Calculations on CrNbP (space group Pnma) with DFT (PBE) yield a magnetic moment per formula unit of 1.41 μB. Calculations on Mn3Br8 (space group C2/c) with r²SCAN+U+rVV10 yield a net moment of 13.00 μB/formula unit. Calculations on MgCr2O4 (magnesium chromite) (space group Fd-3m) with r2SCAN meta-GGA yield a magnetic moment of 0.00 μB/formula unit. Calculations on Cu6MoO8 (space group R-3) with r²SCAN+U+rVV10 yield a magnetic moment of 0.00 μB per formula unit.